Simulation summary

Task: estimate the r2SCAN+U+rVV10 result for thallium silver manganese bromide (TlAgMn2Br8) (space group P-3).
Answer: cell volume V 354.1 Å³, number of atoms in the cell 12 and volume per atom 29.51 Å³

Task: estimate the MACE-MPA-0 (machine-learned potential) result for GaZn2 (space group I4/mmm).
Answer: volume of the unit cell 99.15 Å³ and number of atoms in the cell 6

Task: estimate the PET-MAD-S 1.6 (machine-learned potential) result for yttrium scandium telluride (Y3ScTe8) (space group C2).
Answer: unit-cell volume (Z = 2) 725.4 Å³

Task: estimate the DFT-r2SCAN result for zinc-blende HgSe (space group F-43m) (remark: doubtful).
Answer: volume of the unit cell (Z = 4) 237.5 Å³

Q: What does DFT-r2SCAN give for YAP (AlO3Y)?
A: The unit-cell volume (20 atoms) is 203.6 Å³ and the volume per atom is 10.18 Å³.

Task: estimate the DFT-PBE result for Ca8Ni (space group P-3m1).
Answer: conventional cell volume 346.1 Å³, number of formula units Z 1 and volume per atom 38.45 Å³

Q: What does DFT-r2SCAN give for the Ag-Co-Al compound AgCo2Al3 (space group P4/mmm)?
A: The conventional cell volume is 77.29 Å³, the number of atoms in the cell is 6 and the volume per atom is 12.88 Å³.

Q: What does SevenNet-l3i5 (machine-learned potential) give for the Mn-Pt-Co compound Mn2Pt5Co (space group P3m1)?
A: The unit cell volume is 113.6 Å³ and the number of formula units Z is 1.